Calculated properties

Within DFT-HSE06, Te_Bi in half-Heusler DyPdBi (remark: further charges may be stable; 4f levels left out) is found to have a (0/+) thermodynamic transition level above the valence band edge of 0.24 eV and a (0/+) thermodynamic transition level below the conduction band edge of 0.00 eV.
Within DFT-r2SCAN, orthorhombic MgIn₂S₄ (space group No. 62) is found to have an indium 5s occupation number per atom of 0.9, a normalized first moment of the occupied In 5s projected density of states about the VBM of -5.89 eV, an indium 5p occupation number per atom of 1.5, a sulfur 3p occupation number per atom of 4.9 and a normalized first moment of the occupied S 3p projected density of states about the VBM of -1.93 eV.